Simulation summary

We ran r2SCAN on BaSrW2O8 (barium strontium tungsten oxide) [I-4] and found that its volume of the conventional unit cell (24 atoms) is 378.2 Å³ and its volume per atom is 15.76 Å³.
When Ti2VCu3 intermetallic [P3m1] is calculated with PET-OMat-S (machine-learned potential), the volume of the conventional unit cell is 83.01 Å³ and the number of atoms in the cell is 6.
When YRuSi (yttrium ruthenium silicide) [P4/nmm] is calculated with r2SCAN, the volume of the conventional unit cell is 115.0 Å³ and the number of formula units Z is 2.
When LaAuO3 (lanthanum gold oxide) [Ama2] is calculated with LDA, the volume of the conventional unit cell (Z = 4) is 288.4 Å³ and the volume per atom is 14.42 Å³.
We ran r2SCAN+U on Sr3TiVO7 [I4mm] and found that its volume of the conventional unit cell (Z = 2) is 306.5 Å³.
When HfBeSi (hafnium beryllium silicide) [P6_3/mmc] is calculated with r2SCAN, the volume of the conventional unit cell (6 atoms) is 84.00 Å³.
When BaSr2Fe2N4 (barium strontium iron nitride) [Pnnm] is calculated with r2SCAN, the volume of the conventional unit cell (18 atoms) is 337.0 Å³.
We ran r2SCAN on Ta2CoSi2 [C2/m] and found that its volume of the conventional unit cell (Z = 4) is 278.4 Å³.
We ran r2SCAN on MgTi2VPd2 [P4/mmm] and found that its volume of the conventional unit cell is 93.42 Å³, its number of formula units Z is 1 and its volume per atom is 15.57 Å³.
We ran LDA on PtAg [P63/mmc] and found that its volume of the conventional unit cell (Z = 2) is 61.22 Å³.
When NaI [Fm-3m] is calculated with HSE06+D3, the volume of the conventional unit cell (Z = 4) is 248.0 Å³.
We ran r2SCAN on BaNb16V9Cr12Si8 [P-6m2] and found that its volume of the conventional unit cell is 707.9 Å³ and its number of formula units Z is 1.
We ran HSE06+D3 on Mn2GeSe5 [C222_1] and found that its volume of the conventional unit cell is 750.1 Å³ and its number of atoms in the cell is 32.
We ran r2SCAN on LaPt3 intermetallic [Pm-3m] and found that its volume of the conventional unit cell is 74.84 Å³ and its number of formula units Z is 1.
When MoSi62Sb [R3m] is calculated with r2SCAN, the volume of the conventional unit cell (hexagonal axes, 192 atoms) is 3921 Å³ and the volume per atom is 20.42 Å³.
We ran r2SCAN+rVV10 on Tl2IrBr2F4 [C2/m] and found that its volume of the conventional unit cell is 371.9 Å³, its number of atoms in the cell is 18 and its volume per atom is 20.66 Å³.
We ran r2SCAN on Sc2GaC [P63/mmc] and found that its volume of the conventional unit cell (Z = 2) is 138.0 Å³ and its volume per atom is 17.25 Å³.
When BaCdCu2P2 (barium cadmium copper phosphide) [P-3m1] is calculated with LDA, the volume of the conventional unit cell (Z = 1) is 109.3 Å³.
When SrAlAgSn2 intermetallic [I-4m2] is calculated with PBEsol+D3(BJ), the volume of the conventional unit cell is 240.4 Å³ and the number of formula units Z is 2.
We ran r2SCAN+SOC on TiPd2 intermetallic [I4/mmm] and found that its volume of the conventional unit cell is 91.33 Å³ and its number of formula units Z is 2.
We ran OFR2 on MoNi2Al3 intermetallic [P4/mmm] and found that its volume of the conventional unit cell is 76.63 Å³, its number of atoms in the cell is 6 and its volume per atom is 12.77 Å³.
When GaAl3AsSb3 [P3m1] is calculated with r2SCAN, the volume of the conventional unit cell (8 atoms) is 222.9 Å³.
When Mg3Cu2 intermetallic [P-3m1] is calculated with mBEEF, the volume of the conventional unit cell (5 atoms) is 89.18 Å³.
When CaSnWO6 (calcium tin tungsten oxide) [P312] is calculated with r2SCAN, the volume of the conventional unit cell (Z = 1) is 120.1 Å³.